First-principles data

We ran EAM (force field) on NiAl12 [Im-3] and found that its unit cell volume (26 atoms) is 458.2 Å³.

When Y2Ir3Cu [R-3m] is calculated with DFT (LDA), the unit cell volume (hexagonal axes) is 299.4 Å³ and the number of atoms in the cell is 18.

When YBi₂O₃Cl₃ [P2₁/m] is calculated with r2SCAN+D4, the unit cell volume (18 atoms) is 331.6 Å³.

When HfTiNbN₃ [I4mm] is calculated with SevenNet-0 (machine-learned potential), the unit cell volume (Z = 2) is 131.5 Å³.